Computed values

The (02-27) surface of Ba3Lu4O9 [R3] was studied in r²SCAN+rVV10 (remark: about 0.4 eV more on a face of like energy), where its E_vac − E_CBM (semilocal DFT) equals 0.24 eV and its surface IE (semilocal DFT) equals 4.11 eV. The (010) surface plane of orthorhombic ordered Cd0.2Zn0.8Se0.8S0.2 [Imm2] was studied in r²SCAN+rVV10, where its E_vac − E_CBM (semilocal DFT) equals 4.28 eV and its surface IE (semilocal DFT) equals 6.04 eV.